Simulation summary

Task: estimate the r2SCAN+rVV10 result for Al–Zr–O glass (27.7 at.% Al, 10.2 at.% Zr and 62 at.% O) (remark: a learned potential made the glass).
Answer: material density 3.98 g/cm³

Task: estimate the DFT (r2SCAN) result for Cr4C3 (space group C2/m).
Answer: D_calc 5.90 g/cm³, decomposition energy (negative if stable) 50 meV atom⁻¹, cohesive energy per atom 5.21 eV/atom and density of states at the Fermi level 0.52 per eV per atom

Q: What does DFT (r2SCAN) give for Ba2BrLiO6 (space group P-3m1)?
A: The D_calc is 5.54 g/cm³ and the cohesive energy per atom is 3.95 eV/atom.

Q: What does r2SCAN+rVV10 give for amorphous Hf61Zr32Y7 oxide (remark: a learned potential made the glass)?
A: The material density is 7.99 g/cm³.

Q: What does r2SCAN+U give for rhodium vanadate (space group P2_12_12)?
A: The D_calc is 6.06 g/cm³.

Q: What does DFT (r2SCAN) give for amorphous Zr51Mo35Ni14 (remark: a learned potential made the glass)?
A: The material density is 7.835 g/cm³, the mean coordination number is 12.553, the average bond length is 3.006 angstrom and the formation energy relative to the pure elements is 0.051 eV/atom.

Task: estimate the r2SCAN+U+rVV10 result for FeO6SnTi (space group P2_1/c).
Answer: D_calc 5.10 g/cm³ and decomposition energy (negative if stable) 81 meV atom⁻¹

Q: What does DFT (r2SCAN) give for InPtSi2 (space group P2_1/m)?
A: The D_calc is 8.00 g/cm³, the decomposition energy (negative if stable) is 34 meV atom⁻¹ and the cohesive energy per atom is 4.72 eV/atom.

Task: estimate the DFT (r2SCAN) result for Ga2MoTi5 (space group P-4m2).
Answer: D_calc 6.19 g/cm³

Q: What does DFT (r2SCAN) give for amorphous Co78P16Fe6 (remark: a learned potential made the glass)?
A: The material density is 8.19 g/cm³.

Q: What does r2SCAN+rVV10 give for amorphous Ge40S34Se26 (remark: a learned potential made the glass)?
A: The material density is 3.734 g/cm³, the modulus of elasticity in tension is 23.265 GPa, the mean coordination number is 2.760, the average bond length is 2.334 angstrom and the formation energy relative to the pure elements is -0.217 eV/atom.

Task: estimate the DFT (r2SCAN) result for CoNiPd4Si3 (space group Amm2).
Answer: D_calc 8.68 g/cm³, decomposition energy (negative if stable) 91 meV atom⁻¹, cohesive energy per atom 4.94 eV/atom and density of states at the Fermi level 0.41 per eV per atom

Q: What does r2SCAN+rVV10 give for AlBi2Nd (space group Cmcm)?
A: The D_calc is 8.34 g/cm³, the decomposition energy (negative if stable) is 51 meV atom⁻¹ and the density of states at the Fermi level is 0.28 per eV per atom.

Task: estimate the DFT (r2SCAN) result for Y3Rh8Sn (space group R3m).
Answer: D_calc 9.65 g/cm³

Q: What does r2SCAN+rVV10 give for Cs2CdGeTe4 (space group I-42m)?
A: The D_calc is 5.28 g/cm³, the decomposition energy (negative if stable) is -2 meV atom⁻¹ and the cohesive energy per atom is 2.88 eV/atom.

Task: estimate the r2SCAN+U result for rutile magnesium fluoride.
Answer: D_calc 3.18 g/cm³
Measurements on it find a density of 3.18 g/cm³ (sellaite).

Task: estimate the r2SCAN+rVV10 result for amorphous Hf82Sc18 oxynitride with 24% N (remark: a learned potential made the glass).
Answer: material density 8.86 g/cm³

Q: What does DFT (r2SCAN) give for La2Au3Al4Ge (space group P-4m2)?
A: The D_calc is 8.42 g/cm³.

Task: estimate the DFT (PBEsol) result for IrMo (space group Cmmm).
Answer: D_calc 16.28 g/cm³, ⟨dNN⟩ 2.632 angstrom, lattice parameter a 6.450 angstrom, cell parameter along the b axis 6.609 angstrom, lattice parameter c 2.759 angstrom and mean Mo-site bond distance (CN = 11) 2.724 angstrom

Q: What does DFT (r2SCAN) give for β-lead dioxide?
A: The D_calc is 9.39 g/cm³.
Experiment gives it a density of 9.375 g/cm³ (β, single crystal).

Q: What does DFT (r2SCAN) give for InIr (space group C2/m)?
A: The D_calc is 14.00 g/cm³, the decomposition energy (negative if stable) is 81 meV atom⁻¹, the cohesive energy per atom is 4.89 eV/atom and the density of states at the Fermi level is 0.49 per eV per atom.

Q: What does r2SCAN+U give for AgFeMo2O8 (space group P2/c)?
A: The D_calc is 5.64 g/cm³ and the decomposition energy (negative if stable) is -7 meV atom⁻¹.

Task: estimate the a learned potential result for AsSbS glass (atomic ratio As:Sb:S = 51:9:40).
Answer: mass density ρm 3.693 g/cm³, atom density 35.878 atoms/nm³ and mean coordination number 2.610

Task: estimate the DFT (r2SCAN) result for AlB4Sc (space group P6/mmm).
Answer: D_calc 3.48 g/cm³, decomposition energy (negative if stable) 56 meV atom⁻¹, cohesive energy per atom 5.88 eV/atom and density of states at the Fermi level 0.18 per eV per atom

Task: estimate the DFT (PBEsol) result for Br5ClCs2Pu (space group Cm).
Answer: D_calc 4.914 g/cm³, ⟨dNN⟩ 2.922 angstrom, lattice parameter a 13.19 angstrom, cell parameter along the b axis 7.671 angstrom, lattice parameter c 6.312 angstrom and lattice angle β of the conventional cell 90.02 deg

Task: estimate the DFT (r2SCAN) result for Ti8PbSi3N4 (space group R-3m).
Answer: D_calc 5.757 g/cm³, ⟨dNN⟩ 2.246 angstrom, lattice parameter a 6.061 angstrom, lattice parameter c 19.87 angstrom, mean Pb–neighbor distance (12 nearest neighbors) 2.928 angstrom and mean Si–neighbor distance (12 nearest neighbors) 2.907 angstrom

Q: What does DFT (r2SCAN) give for magnesium orthovanadate (space group R-3m)?
A: The D_calc is 3.53 g/cm³, the decomposition energy (negative if stable) is 19 meV atom⁻¹ and the cohesive energy per atom is 5.68 eV/atom.
Experimentally, Mg3V2O8 (orthorhombic, Cmce) has a density of 3.473 g/cm³ (calculated from unit cell, X-ray).

Q: What does DFT (r2SCAN) give for AlHO5S (space group C2/c)?
A: The D_calc is 3.03 g/cm³, the decomposition energy (negative if stable) is -18 meV atom⁻¹ and the cohesive energy per atom is 4.88 eV/atom.

Q: What does DFT (r2SCAN) give for Al4SiSr2Zn3 (space group P-4m2)?
A: The D_calc is 4.12 g/cm³.

Q: What does r2SCAN+D4 give for bismuth selenide (space group P2_1/c)?
A: The D_calc is 7.55 g/cm³ and the decomposition energy (negative if stable) is 79 meV atom⁻¹.
Experimentally, Bi2Se3 (R-3m) has a density of 7.51 g/cm³ (298 K).

Task: estimate the DFT (r2SCAN) result for Ba4CuAu2 (space group C2/m).
Answer: D_calc 6.026 g/cm³, ⟨dNN⟩ 2.985 angstrom, lattice parameter a 15.47 angstrom, cell parameter along the b axis 4.987 angstrom, lattice parameter c 8.413 angstrom and lattice angle β of the conventional cell 121.3 deg

Task: estimate the r2SCAN+rVV10 result for CdZnBeSe3 (space group C2221).
Answer: D_calc 5.29 g/cm³, decomposition energy (negative if stable) 22 meV atom⁻¹ and cohesive energy per atom 3.30 eV/atom